Simulation summary

Task: estimate the DFT (PBE) result for fcc Ir (Fm-3m).
Answer: calculated VBM–CBM gap 0.00 eV
Experimentally, Ir (Fm-3m) has a band gap of 0 eV (fcc, a metal, no gap).

Task: estimate the revPBE+D3(BJ) result for zinc-blende ZnS (F$\bar{4}$3m) (7.5 GPa).
Answer: calculated VBM–CBM gap 2.64 eV
As measured, ZnS (β, F-43m) at ambient pressure has a band gap of 3.66 eV.

Task: estimate the hybrid DFT (HSE06) result for BiTeBr (Pnma).
Answer: calculated VBM–CBM gap 1.79 eV
As measured, BiTeBr (CdI2 type, P3m1) has a band gap of 0.6 eV (approximate value).

Task: estimate the hybrid DFT (HSE06) result for GaSi$_2$As (I$\bar{4}$2d).
Answer: calculated VBM–CBM gap 1.04 eV